Calculated properties

La4SiPBr2 [No. 10] by r2SCAN+rVV10 => E above hull 0.0 meV atom⁻¹, cohesive energy Ec 5.12 eV atom⁻¹, DOS at EF 0.48 per eV per atom, unenhanced Sommerfeld coefficient γ 9.12 mJ/(mol K²), density ρ 5.48 g/cm3
AlPbIO6 [No. 149] by r²SCAN => Cv(50 K) 31.5 J/(mol K), Cv(100 K) 64.8 J/(mol K), Cv(200 K) 123.3 J/(mol K), Cv(298 K) 161.1 J/(mol K), Cv(600 K) 204.3 J/(mol K), Cv(1000 K) 216.9 J/(mol K)
monoclinic AlGaO3 [C2/m] by GGA-PBEsol => mean coefficient of linear thermal expansion at T = 300 K 4.933 10⁻⁶/K, average Grüneisen parameter at 300 K 0.926, heat capacity at constant pressure (300 K) 87.60 J/(mol K), standard entropy at 298.15 K 75.50 J/(mol K)
In2Ba3 [No. 139] by r²SCAN => E above hull 36 meV atom⁻¹, cohesive energy Ec 2.64 eV atom⁻¹, DOS at EF 0.42 per eV per atom, unenhanced Sommerfeld coefficient γ 4.95 mJ/(mol K²), density ρ 4.74 g/cm3
MnHfGe [No. 62] by r²SCAN => E above hull 9 meV atom⁻¹, cohesive energy Ec 5.11 eV atom⁻¹, DOS at EF 0.26 per eV per atom, unenhanced Sommerfeld coefficient γ 1.83 mJ/(mol K²), density ρ 10.27 g/cm3, ΔHf (incl. SOC) -0.623 eV atom⁻¹
ZnSc6P2 [No. 189] by r²SCAN => E above hull 70 meV atom⁻¹, cohesive energy Ec 4.42 eV atom⁻¹, DOS at EF 0.46 per eV per atom, unenhanced Sommerfeld coefficient γ 9.63 mJ/(mol K²), density ρ 3.73 g/cm3
VTiGeC [No. 186], double counting: fixed, bands: r2scan, kelvin: 600 by r2SCAN+DMFT at 600 K with a fixed double counting => percentage of magnetic-ion-derived states at the poorer edge of the DMFT gap Eg, reported as 0 if Eg is zero or set by a wide band 0.00 %, electronic heat capacity coefficient by DMFT 11.00 mJ/(mol K²)
Ru7Pd [Im-3m], on the lattice of Fe7Pd by PBEsol+DMFT => γel 42.384 mJ/(mol K²)
Pt6MnCr [No. 123] by r²SCAN => E above hull 4 meV atom⁻¹, cohesive energy Ec 5.52 eV atom⁻¹, DOS at EF 1.13 per eV per atom, unenhanced Sommerfeld coefficient γ 21.28 mJ/(mol K²), density ρ 17.8 g/cm3, ΔHf (incl. SOC) -0.402 eV atom⁻¹
Co4YBaP4 [No. 123] by PBEsol+DMFT => γel 25.95 mJ/(mol K²)
YCrSi2 [Cmcm] by r²SCAN => E above hull 27 meV atom⁻¹, cohesive energy Ec 4.81 eV atom⁻¹, DOS at EF 0.28 per eV per atom, unenhanced Sommerfeld coefficient γ 2.64 mJ/(mol K²), density ρ 4.62 g/cm3
Sc2FeSi2 [No. 127], cell parameters taken from FeTi2Si2 by PBEsol+DMFT => γel 12.325 mJ/(mol K²)
MgZr5Sb3 [P63/mcm] by r²SCAN => cohesive energy Ec 4.85 eV atom⁻¹, DOS at EF 0.49 per eV per atom, unenhanced Sommerfeld coefficient γ 10.35 mJ/(mol K²), density ρ 7.23 g/cm3, ΔHf (incl. SOC) -0.646 eV atom⁻¹
Ag3Sn by r²SCAN => relative formation volume ΔVf/V_elements -5.20 %, enthalpy of formation -5.16 kJ/mol, energy above the convex hull of competing phases -5.2 kJ/mol, elastic modulus (E) 72.1 GPa, bulk modulus 89 GPa, modulus of rigidity (G) 26 GPa
HfNbPtS6 [P3m1] by PBEsol+DMFT => γel 7.452 mJ/(mol K²)
ScRhAu2 [I4/mmm] by PBEsol+DMFT => γel 2.772 mJ/(mol K²)
YAg [Pm-3m] by GGA-PBEsol => mean coefficient of linear thermal expansion at T = 300 K 12.75 10⁻⁶/K, average Grüneisen parameter at 300 K 1.608, heat capacity at constant pressure (300 K) 50.82 J/(mol K), standard entropy at 298.15 K 94.60 J/(mol K)
BiMn2Te [No. 187] by r²SCAN => E above hull 99 meV atom⁻¹, cohesive energy Ec 2.98 eV atom⁻¹, DOS at EF 0.26 per eV per atom, unenhanced Sommerfeld coefficient γ 2.44 mJ/(mol K²), density ρ 7.55 g/cm3, ΔHf (incl. SOC) -0.214 eV atom⁻¹
PdCaSb [No. 187] by r²SCAN => E above hull 43 meV atom⁻¹, cohesive energy Ec 3.88 eV atom⁻¹, DOS at EF 0.34 per eV per atom, unenhanced Sommerfeld coefficient γ 2.40 mJ/(mol K²), density ρ 6.35 g/cm3, ΔHf (incl. SOC) -0.968 eV atom⁻¹
InRhAu2 [No. 123] by r2SCAN, quasi-harmonic to first order, at constant pressure, with the electrons' part, if any => CP (r²SCAN, T = 300 K) 101.6 J/(mol K)
AgCu3 [No. 166] by r²SCAN => E above hull 114 meV atom⁻¹, cohesive energy Ec 3.52 eV atom⁻¹, DOS at EF 0.28 per eV per atom, unenhanced Sommerfeld coefficient γ 2.60 mJ/(mol K²), density ρ 9.47 g/cm3
Sn3RhLa [No. 107] by PBEsol+DMFT => γel 4.115 mJ/(mol K²)
AlRb6Sb3 [No. 11] by r2SCAN+rVV10 => Cv(50 K) 165 J/(mol K), Cv(100 K) 215 J/(mol K), Cv(200 K) 238 J/(mol K), Cv(298 K) 244 J/(mol K), Cv(600 K) 248 J/(mol K), Cv(1000 K) 249 J/(mol K)
SnIn2Ni4Sb [No. 6] by PBEsol+DMFT => γel 9.520 mJ/(mol K²)